Cs3Na3Bi2 (P3m1, No. 156) by PBEsol → unit cell volume 349.6 Å³, number of formula units Z 1
ZnIn2SiN4 (I-42m, No. 121) by r2SCAN+D3(BJ) → unit cell volume 201.9 Å³, number of atoms in the cell 16
Ca3GeS (Cmcm, No. 63) by r2SCAN+rVV10 → volume of the unit cell (20 atoms) 542.4 Å³
IrTeBr (P3m1, No. 156) by PET-MAD-S 1.6+D3(BJ) (machine-learned potential) → unit cell volume 76.11 Å³, number of formula units Z 1